Calculated properties

[DFT (r2SCAN)] Y5In3 in Cmmm: mean Y Bader volume = 20.7 Å^3, mean In Bader volume = 41.0 Å^3
[DFT-PBEsol] SnHgLi2SSe3 in No. 8: density = 5.051 g/cm³, length of lattice vector a = 8.217 angstrom, b-axis length = 8.310 angstrom, unit-cell parameter c = 7.098 angstrom, ∠(a, c) of the conventional cell = 125.2 degrees, mean bond length between the Li site and its 4 nearest neighbours = 2.480 angstrom
[PET-OMat-S (machine-learned potential)] GaSb6P2As5 in No. 160: enthalpy of formation = 0.2 eV/atom
[DFT (r2SCAN)] Mn3MoV2 in No. 123: interband ε2 averaged over 800–2500 nm = 33
[r²SCAN+U] MoTaO4 in No. 65: EFG tensor eigenvalue Vzz for Ta = -30.8 ×10²¹ V/m², electric field gradient asymmetry η at the tantalum nucleus = 0.92, magnitude of CQ(Ta) = 2361 MHz, highest-frequency Ta NQR line = 460 MHz, EFG tensor eigenvalue Vzz for Mo = 4.88 ×10²¹ V/m², electric field gradient asymmetry η at the molybdenum nucleus = 0.07
[DFT (r2SCAN)] LiGeTaO5 in No. 15, (001) slab, outermost layer half a layer of LiGeO, subsurface O: ESS − EV (filled surface states) = 0.41 eV, average surface stress (fxx + fyy)/2 (positive in tension) = 0.3 N/m
[r²SCAN + spin-orbit coupling] Bi2SrK7B15O30 in No. 155: spin splitting ΔEVB = 0.00 meV, spin-splitting energy ΔE (CB) = 0.00 meV, spin-splitting coefficient αCB = 0.07 eV Å
[r²SCAN+rVV10] Fm-3m CaF2 (110)/Fd-3m MgSc2S4 (110) stack: work of interfacial separation = 0.614 J m-2, d_min (film–substrate) = 1.98 angstrom, interface dipole barrier = -1.67 eV